First-principles data

hexagonal P1 Ru1 Sc1 (P6̄2m, hexagonal) by r²SCAN → colour CIELAB (L*) 74, colour CIELAB (a*) 0.00, colour CIELAB (b*) 0.00, colour CIELAB (C*) 0.00
cubic Laves phase HfCr₂ by r²SCAN → colour CIELAB (L*) 81, colour CIELAB (b*) 4, colour CIELAB (C*) 4
tetragonal Rh1 Sn3 Y1 (I4mm, tetragonal) by r²SCAN → colour CIELAB (L*) 81, colour CIELAB (a*) 0.00, colour CIELAB (b*) 2, colour CIELAB (C*) 2
tetragonal Ca1 La2 Rh1 Y1 (P4/mmm, tetragonal) by r²SCAN → colour CIELAB (L*) 78, colour CIELAB (a*) 0.00, colour CIELAB (b*) 7, colour CIELAB (C*) 7